formula & space group & method & vibrational free energy (50 K) [meV/atom] & vibrational free energy (100 K) [meV/atom] & vibrational free energy (200 K) [meV/atom] & vibrational free energy (298 K) [meV/atom] & vibrational free energy (600 K) [meV/atom] & vibrational free energy (1000 K) [meV/atom] \\
\hline
orthorhombic Ba2Si5N8 & Pmn21 & r2SCAN & 96 & 95 & 89 & 77 & 11 & -127 \\
Ag2MnInSe4 & I-4 & r2SCAN+rVV10 & 22 & 14 & -14 & -54 & -219 & -498 \\
ZnRuSbO6 & P42nm & r2SCAN & 70 & 69 & 61 & 47 & -34 & -195 \\
rhombohedral FeAlF6 & R-3 & r2SCAN+U & 63 & 62 & 54 & 38 & -48 & -219 \\
hexagonal ordered InTe0.5Se0.5 & P-6m2 & r2SCAN+rVV10 & 20 & 13 & -15 & -55 & -222 & -502 \\
Mg2ZnAs2 & P3m1 & r2SCAN & 31 & 27 & 8 & -22 & -157 & -395 \\
BiCoO(AsO4) & P-1 & r2SCAN+U & 66 & 63 & 52 & 33 & -60 & -240 \\
Fe3Al2B2 & Cmmm & r2SCAN & 68 & 67 & 60 & 45 & -35 & -197 \\
La2Si2O7 & P21/c & r2SCAN & 77 & 75 & 65 & 48 & -39 & -207 \\
Ca3Ta2O8 & C2/c & r2SCAN & 65 & 63 & 53 & 36 & -54 & -229 \\
Zr3ON & R-3 & r2SCAN & 53 & 52 & 42 & 23 & -73 & -258 \\
monoclinic TbCOB & Cm & r2SCAN & 86 & 85 & 76 & 61 & -19 & -177 \\
CsNO2 & P3121 & r2SCAN & 65 & 58 & 33 & 0.0 & -140 & -378 \\
rhombohedral KTe3O6F & R-3 & r2SCAN & 55 & 52 & 38 & 15 & -93 & -291 \\
tetragonal Al2GeTe & I-42d & r2SCAN+rVV10 & 37 & 34 & 16 & -12 & -139 & -365 \\
cubic Ca3GeN & Pm-3m & r2SCAN & 36 & 33 & 15 & -13 & -140 & -367 \\
cubic Nb3Rh & Pm-3n & r2SCAN & 30 & 27 & 9 & -20 & -151 & -385 \\
K2GdF5 & Pnma & r2SCAN & 38 & 35 & 19 & -7 & -129 & -350 \\
triclinic magnesium titanium trioxide & P-1 & r2SCAN & 76 & 75 & 68 & 55 & -20 & -174 \\
tetragonal MgZnGeO4 & P4122 & r2SCAN & 75 & 74 & 68 & 55 & -18 & -170 \\
monoclinic CuZn2F6 & P21/c & r2SCAN & 48 & 46 & 33 & 11 & -95 & -294 \\
orthorhombic Ge2S3 & Pnma & r2SCAN+rVV10 & 39 & 35 & 19 & -7 & -128 & -347 \\
orthorhombic zinc chromate(VI) & Cmcm & r2SCAN & 75 & 73 & 64 & 48 & -37 & -204 \\